DFT results

compound	space group	system	theory	result
IrCa2O4	I4_1/acd, tetragonal	193Ir Mössbauer parameters	DFT-r2SCAN	Ir IS vs. Ir metal -0.98 mm/s
Cu3IrSr2Ge4	P-4m2, tetragonal	193Ir Mössbauer parameters	DFT-r2SCAN	Ir IS vs. Ir metal 0.17 mm/s
ZnIr2TiLa	I-4m2, tetragonal	193Ir Mössbauer parameters	DFT-r2SCAN	Ir IS vs. Ir metal 2.18 mm/s
PdIr2ScB	P4/mmm, tetragonal	193Ir Mössbauer parameters	DFT-r2SCAN	Ir IS vs. Ir metal -0.31 mm/s
PtIrHf	Cmcm, orthorhombic	193Ir Mössbauer parameters	DFT-r2SCAN	Ir IS vs. Ir metal 0.19 mm/s
IrCoBaAs2	I-4m2, tetragonal	193Ir Mössbauer parameters	DFT-r2SCAN	Ir IS vs. Ir metal -0.35 mm/s
Al4IrCa	Pmma, orthorhombic	193Ir Mössbauer parameters	DFT-r2SCAN	Ir IS vs. Ir metal 0.87 mm/s
Y3RhIr2Sn3	P-62m	193Ir Mössbauer spectrum	DFT-r2SCAN	Ir IS vs. Ir metal 0.86 mm/s
CaIrSn3	I4mm	193Ir Mössbauer spectrum	DFT-r2SCAN	Ir IS vs. Ir metal -0.28 mm/s
AgIrCa4	C2/c, monoclinic	193Ir Mössbauer parameters	DFT-r2SCAN	Ir IS vs. Ir metal 1.72 mm/s
Zn8Ir2Ni	Immm, orthorhombic	193Ir Mössbauer parameters	DFT-r2SCAN	Ir IS vs. Ir metal 0.02 mm/s
IrMnYSi2	I-4m2, tetragonal	193Ir Mössbauer parameters	DFT-r2SCAN	Ir IS vs. Ir metal 0.17 mm/s
Zn2IrRh	Cm, monoclinic	193Ir Mössbauer parameters	DFT-r2SCAN	Ir IS vs. Ir metal -0.15 mm/s
Fe6NiIr	P4/mmm	193Ir Mössbauer spectrum	DFT-r2SCAN	Ir IS vs. Ir metal 0.90 mm/s
IrRhLaP2	P4/nmm, tetragonal	193Ir Mössbauer parameters	DFT-r2SCAN	Ir IS vs. Ir metal 0.58 mm/s
Ga2IrCo	Fm-3m, cubic	193Ir Mössbauer parameters	DFT-r2SCAN	Ir IS vs. Ir metal -0.23 mm/s
iridium(III) bromide	C2/m, monoclinic	193Ir Mössbauer parameters	r2SCAN+rVV10	Ir IS vs. Ir metal -1.68 mm/s
GdRuIrSi2	I-4m2	193Ir Mössbauer spectrum	DFT-r2SCAN	Ir IS vs. Ir metal 0.16 mm/s
IrNi	P4/mmm, tetragonal	193Ir Mössbauer parameters	DFT-r2SCAN	Ir IS vs. Ir metal 0.61 mm/s
In4PdIrY2	Amm2, orthorhombic	193Ir Mössbauer parameters	DFT-r2SCAN	Ir IS vs. Ir metal -0.10 mm/s
IrFeTiHf	F-43m, cubic	193Ir Mössbauer parameters	DFT-r2SCAN	Ir IS vs. Ir metal 2.21 mm/s; electric quadrupole splitting at the iridium nucleus 0.00 mm/s
Cs2IrH4F10	P21/c	193Ir Mössbauer spectrum	DFT-r2SCAN	Ir IS vs. Ir metal -1.69 mm/s